Calculated properties

Formula, Symmetry, System, Theory, Remark, Result
hexagonal H3NO6Sr2, "P-62m, #189", -, r²SCAN, -, formation energy -1.69 eV per atom
monoclinic Ca3CoNb2O9, "P21/c, #14", -, r2SCAN+U, -, electron mass (at 2° from a) 2.5 m_e; electron mass (along b) 3.1 m_e; electron mass (at 2° from the normal to the ab plane) 6.6 m_e
InTa/amorphous ZrO2, -, -, r2SCAN with HSE06 band edges, a learned potential made the glass; doubtful, hole barrier 3.90 eV
monoclinic Br3NdPm, "C2/m, #12", -, HSE06, 4f levels left out, calculated least direct gap 1.11 eV
hexagonal Hf5Sn4, "P63/mcm, #193", "neutral vacancy on the hafnium sublattice (V(Hf)) (7-fold site), 36-atom cell", r²SCAN, -, mean outward shift of the defect site's first shell of neighbours -0.116 Å; largest shift of a host atom 0.241 Å
MgTaN2, P4/mmm, -, r²SCAN, -, daylight through a 10 nm film 92 %; width of hyperbolic range 0.38 eV; mean interband ε2 from 800 to 2500 nm 1.6
amorphous Nb44Ti38W11Si7 oxide, -, -, r2SCAN+rVV10, a learned potential made the glass, density 4.29 g/cm³
monoclinic Bi3InMo2O12, "C2/c, #15", "vacancy on the oxygen sublattice (V(O)), site 8f at 0.1 0.04 0.72", HSE06, further charges may be stable, transition level above valence band (+2/0) 3.28 eV
trigonal BaLaPd2Sb2, "P-3m1, #164", -, r2SCAN+rVV10, -, nearest neighbours (Pd–Sb) 2.65 Å; nearest neighbours (La–Pd) 3.34 Å; nearest neighbours (Ba–Sb) 3.58 Å
trigonal Al3GaP3Sb, "P3m1, #156", -, MACE-MPA-0 (machine-learned potential), -, volume 22.8 Å³ per atom
C2/c BiO2(100) on I4/mmm BaO2(001), -, -, r2SCAN+rVV10, -, work of separation 0.352 J/m²; shortest distance across 2.73 Å; interface dipole -0.630 eV
orthorhombic bismuth oxysulphide, "Pnnm, #58", -, r²SCAN, -, mean longitudinal polar phonon 41 meV
cherepanovite (rhodium monoarsenide), -, -, r2SCAN+rVV10, -, density of states within about 0.4 eV of the Fermi level 0.435 states/eV per atom
tetragonal Ag2AsBaBi, "P4/nmm, #129", -, r2SCAN+rVV10, -, bulk modulus 60 GPa
hexagonal Au6Ge3La2, "P-62m, #189", -, r²SCAN, -, shear modulus 16.2 GPa; Young's modulus 45.9 GPa; Poisson ratio 0.42; density 11.8 g/cm³; hydrostatic bulk modulus 93.0 GPa; universal anisotropy index 4.3
Pd2Cu6Ge, C2/m, -, r²SCAN, -, reflectance (450 nm) 57 %; reflectance (550 nm) 59 %; reflectance (633 nm) 65 %; reflectance (650 nm) 66 %
Be2GeSiN4, I-4, electrons, HSE06+SOC, -, highest power factor over relaxation time (300 K) 6.7 ×10¹⁰ W/(m K² s); highest power factor over relaxation time (600 K) 21 ×10¹⁰ W/(m K² s); highest power factor over relaxation time (900 K) 40 ×10¹⁰ W/(m K² s)
monoclinic Ca2Sb4ScZr, "P2/m, #10", -, r2SCAN+rVV10, -, mean interband ε2 from 800 to 2500 nm 16
α-MgPd3, -, -, r²SCAN, -, highest mode slope 3.9 cm-1/GPa; highest mode Gruneisen parameter 2.19; least Gruneisen parameter of modes from 50 cm-1 1.9; bulk modulus 143 GPa
orthorhombic Cd2SSe2Zn, "Cmc21, #36", fluorine dopant on a selenium site (F(Se)), r2SCAN+rVV10 with HSE06 band edges, -, emission width at 300 K (hole capture at charge -1) 0.46 eV
sulphohalite (ClFNa6O8S2), -, p-type transport, HSE06+SOC, "The holes are so heavy that they may hop rather than move in bands, which the calculation assumes", Seebeck coefficient at 900 K (doping 1e+18 per cm³) 928 μV/K; Seebeck coefficient at 900 K (doping 1e+19 per cm³) 730 μV/K; Seebeck coefficient at 900 K (doping 1e+20 per cm³) 531 μV/K; Seebeck coefficient at 900 K (doping 1e+21 per cm³) 330 μV/K
hexagonal BiC2Lu4Sn, "P-6m2, #187", -, PET-OMat-S (machine-learned potential), -, shear modulus (Hill average) 54.69 GPa; Young's modulus (Hill average) 134.5 GPa; elastic constant C11 164.9 GPa; elastic constant C12 48.84 GPa; elastic constant C13 37.47 GPa; elastic constant C33 168.6 GPa
Mn4STe3, R3m, -, PET-OMat-S (machine-learned potential), not the ground state, formation energy -0.15 eV per atom
Cs2Np2ZrSe6, C2/m, -, r2SCAN+rVV10 shifted to the HSE06 gap, -, refractive index at long wavelengths 2.62; electronic permittivity 6.85; birefringence at long wavelengths 0.593; birefringence at 589 nm 0.604; onset of direct absorption at 1 per μm 1.50 eV
tetragonal Ba2Pt2Sr, "P4/mbm, #127", -, r²SCAN, -, plasma frequency 1.89 eV; rms Fermi velocity 3.76 ×10⁵ m/s; resistivity times mean free path 56.5 ×10⁻¹⁶ Ω m²; lowest plasma frequency 1.81 eV; highest plasma frequency 1.93 eV; resistivity times mean free path along best axis 56.3 ×10⁻¹⁶ Ω m²
HfPt9Al2, P4/mmm, -, r²SCAN, -, states at Fermi level with spin-orbit coupling 0.50 per eV per atom; cohesive energy with spin-orbit coupling 5.81 eV/atom
LiFeGeO4, Imma, -, HSE06, -, largest atomic moment 4.05 μB; magnetisation 0.82 T
tetragonal FeGa2Ir4Ni, "P4/mmm, #123", -, r²SCAN, -, colour CIELAB (L*) 79; colour CIELAB (a*) 1; colour CIELAB (b*) -2; colour CIELAB (C*) 3
orthorhombic B2FLi6O6Rb, "Pnma, #62", -, r²SCAN, -, field gradient Vzz (Rb) -2.69 ×10²¹ V/m²; field gradient's asymmetry (Rb) 0.52; quadrupole coupling size (Rb) 8.67 MHz; highest NQR line (Rb) 4.53 MHz; field gradient Vzz (B) 2.67 ×10²¹ V/m²; field gradient's asymmetry (B) 0.13
Fm-3m NbN(100) on Fm-3m ThO2(110), -, -, r2SCAN+rVV10 with HSE06 band edges, this method failed a lab check: a barrier's change between two metals on one substrate, electron barrier 1.84 eV; hole barrier 4.19 eV
LiPd2Si, Fm-3m, -, HISS, -, lowest optical phonon at the zone centre (negative if imaginary) 141.2 cm⁻¹
orthorhombic O3RuY, "Pnma, #62", -, HSE06, -, electronic permittivity 6.46; refractive index 2.54; birefringence 0.059; reflectance below the gap 0.190; electronic polarisability 8.81 Å³ per formula unit